First-principles data

| Compound | Space group | Method | Remark | Net magnetic moment [μB per formula unit] |
|---|---|---|---|---|
| Nd3Ru2Ga3 | #63 | r²SCAN | 4f moments left out | 0.00 |
| D03 Fe3Ge | - | WC | - | 5.11 |
| Co2FeVO6 | #2 | r²SCAN | - | 0.00 |
| InGaSe3 | P61 | HSE06 | - | 0.00 |
| NaCl-type GdAs | - | GGA-PBEsol | other calculations of this phase find no net moment | 6.99 |
| KTl3O2F4 | Pmc21 | GGA-PBE | - | 0.00 |
| IrCo3 | Pmm2 | GGA-PBE | - | 4.73 |
| CuIn5Po8 | #111 | r2SCAN+rVV10 | - | 0.00 |